First-principles data

[r²SCAN+rVV10] YCl3 (R-3c): net magnetization = 0.0 Bohr magnetons per atom
[PBEsol] α-MoB2, pressure: 12 GPa (remark: without LO-TO splitting): highest-frequency Γ mode without LO–TO splitting = 904 cm⁻¹
[r²SCAN+rVV10] Na3Ni5O10Br2 (Cm): net magnetization = 0.0 Bohr magnetons per atom
[r²SCAN+U] RbCo2O3 (Cc): computed VBM–CBM gap = 1.2 eV
[r²SCAN] Mg13Ni4Sn (Immm): net magnetization = 0.0 Bohr magnetons per atom
[r²SCAN] Sr2Re3O12Cl (P-1): net magnetization = 0.0 Bohr magnetons per atom
[PBEsol] ordered Hf0.5Zr0.5Ni2Si2 (Cmmm): formation energy = -0.9 eV atom⁻¹
[PBE] Na2BiSbO4 (C2), (100) surface, 5.9 Å film: surface energy σ = 0.4 J m⁻²
[PBE] La2MoO6 (I-42m): mass density = 5.15 g cm⁻³, decomposition energy (negative if stable) = 55 meV atom⁻¹, E_coh = 6.61 eV atom⁻¹
[PBE0@PBE] BaAlGeH (P3m1), uniaxially strained by +1.6% along [0001], zero transverse strain: computed minimum direct energy gap = 2.149 eV
[r²SCAN] SrMgSb2 (P4/nmm): volume per atom = 30 Å³/atom
[r²SCAN] Ti2AgAl (P3m1) (remark: doubtful): DOS near EF (about ±0.2 eV) = 0.488 states/eV per atom